DFT results

Compound & Symmetry & Method & Remark & Result & experimental value \\
\hline
amorphous silicon boron zirconium oxide (B/(Si+B+Zr) = 0.23, Zr/(Si+B+Zr) = 0.06) & - & r2SCAN+rVV10 & a learned potential made the glass & density 2.368 g cm⁻³; tensile modulus 54.075 GPa; cation coordination number (mean) 3.827; mean nearest-neighbour bond distance 1.603 angstrom; formation energy per atom -2.909 eV atom⁻¹ & - \\
AuSbO2 & P-1 & r2SCAN+rVV10 & - & density 10.01 g cm⁻³; decomposition energy (negative if stable) 66 meV/atom; atomisation energy per atom 4.19 eV atom⁻¹; Fermi-level density of states 0.08 per eV per atom & - \\
amorphous Mo–Ta–B alloy (62 at.% Mo, 24 at.% Ta and 14 at.% B) & - & r2SCAN & a learned potential made the glass & density 11.329 g cm⁻³; average coordination number Z 12.37; mean nearest-neighbour bond distance 2.820 angstrom; formation energy per atom 0.112 eV atom⁻¹ & - \\
NbS3-HP & #11 & rev-vdW-DF2 & - & density 4.21 g cm⁻³; decomposition energy (negative if stable) -47 meV/atom; Fermi-level density of states 0.12 per eV per atom & NbS3 (distorted ZrSe3 type, P-1): density = 4.143 g/cm³ \\
amorphous ZrTa alloy (atomic ratio Zr:Ta = 75:25) & - & r2SCAN & a learned potential made the glass & density 8.540 g cm⁻³; average coordination number Z 12.36; mean nearest-neighbour bond distance 3.156 angstrom; formation energy per atom 0.170 eV atom⁻¹ & - \\
Sr8Fe3Ga4CrP4O12 & #111 & r2SCAN & - & density 5.27 g cm⁻³; decomposition energy (negative if stable) 96 meV/atom; atomisation energy per atom 4.94 eV atom⁻¹; Fermi-level density of states 0.05 per eV per atom & - \\
BiMnF6 & #12 & r2SCAN+U+rVV10 & - & density 6.27 g cm⁻³; decomposition energy (negative if stable) 87 meV/atom & - \\
TlCu3Co4O12 & #204 & r2SCAN+U & - & density 7.63 g cm⁻³; formation energy with SOC -0.933 eV atom⁻¹ & - \\